DFT (r2SCAN) run on Pt2TiAl (Pmmn, No. 59) finished: B0 = 209 GPa
DFT (r2SCAN) run on BaZrWO6 (P-31c, No. 163) finished: Froehlich coupling parameter of the electron polaron = 4.91, polaron binding energy E_pol (electron) = 325 meV, polaron-renormalized electron effective mass = 9.1 m0, Fröhlich coupling constant α for holes = 3.63, hole-polaron binding energy Eb = 232 meV, polaronic hole mass = 2.8 m0
DFT (r2SCAN) run on Pb3Se2Te (P2/m), neutral Pb vacancy (site 4 of 4), 24-atom cell finished: average nearest-neighbor outward relaxation at the defect site = 0.068 Å, maximum host-atom displacement = 0.195 Å
DFT (r2SCAN) run on Sc2AuZn3 (Fmmm, No. 69) finished: plasma energy = 4.63 eV, root-mean-square Fermi velocity = 5.69 ×10⁵ m/s, interconnect figure of merit ρλ = 13.7 ×10⁻¹⁶ Ω m², lowest plasma frequency ωp = 3.81 eV, maximum plasma frequency = 5.90 eV, ρλ along the most favorable axis = 8.68 ×10⁻¹⁶ Ω m²
DFT (r2SCAN) run on Sc4PdCu3 (P4/mmm, No. 123) finished: main component Vzz of the EFG tensor at Pd = -1.57 ×10²¹ V/m², asymmetry parameter η of the Pd EFG tensor = 0.00, Pd NQCC (absolute value) = 25.1 MHz, frequency of the uppermost Pd NQR line = 7.53 MHz
r2SCAN + spin-orbit coupling run on SrPt4As6 (C2/c, No. 15) (remark: The undoped crystal's own electrons and holes change the coefficient by 10 μV/K or more up to 10¹⁹ per cm³ at 600 K and up to 10²⁰ at 900 K, and the second set's often at heavier doping and lower temperature too. Those values, of which some even have their sign reversed, hang on the gap, and on giving electrons and holes the same relaxation time. r2SCAN usually makes a gap too narrow. HSE06 gives these bands a gap of 0.49 eV) finished: undoped σ/τ along the least conducting axis at 300 K = 0.0034 ×10¹⁸ per Ω m s, undoped σ/τ along the least conducting axis at 600 K = 0.25 ×10¹⁸ per Ω m s, undoped σ/τ along the least conducting axis at 900 K = 1.3 ×10¹⁸ per Ω m s
DFT (r2SCAN) run on V15Ru (Pm-3m, No. 221) finished: ε2^inter(0.5 eV) = 56, ε2^inter(0.75 eV) = 24, ε2^inter(1 eV) = 21, ε2^inter(1.25 eV) = 20, ε2^inter(1.5 eV) = 23, ε2^inter(2 eV) = 24
DFT (r2SCAN) run on Pt3Ag3Au (P6_3/m, No. 176) finished: Pt-5d N(EF) per eV per Pt atom = 0.64, Ag-4d N(EF) per eV per Ag atom = 0.053, Au-5d N(EF) per eV per Au atom = 0.096
DFT (r2SCAN) run on CsB3Se5 (P2_1/c, No. 14) finished: shear modulus G = 16 GPa, modulus of elasticity in tension = 40 GPa
hybrid DFT (HSE06) run on ZrV4W (F-43m, No. 216) finished: formation energy = 0.00 eV/atom
DFT (r2SCAN) run on Nb6Mo5Ge (Immm) finished: volume = 16.7 Å³ per atom
DFT (r2SCAN) run on Sc3Hf4NbN8 (R-3m) finished: plasma energy = 5.36 eV, root-mean-square Fermi velocity = 7.36 ×10⁵ m/s, interconnect figure of merit ρλ = 13.1 ×10⁻¹⁶ Ω m², lowest plasma frequency ωp = 5.24 eV, maximum plasma frequency = 5.57 eV, ρλ along the most favorable axis = 12.2 ×10⁻¹⁶ Ω m²